{"compound": "Y-In-Sn compound YInSn", "space_group": "P3m1", "method": "r²SCAN", "mean Bader atomic volume of yttrium [Å^3]": 18.5, "mean Bader atomic volume of indium [Å^3]": 29.5, "mean Bader atomic volume of tin [Å^3]": 34.3}
{"compound": "NaMo2O2Cl6", "space_group": "C2/m", "method": "r2SCAN+U+rVV10", "mean Bader atomic volume of sodium [Å^3]": 10.0, "mean Bader atomic volume of molybdenum [Å^3]": 11.3, "mean Bader atomic volume of oxygen [Å^3]": 13.7, "mean Bader atomic volume of chlorine [Å^3]": 28.7}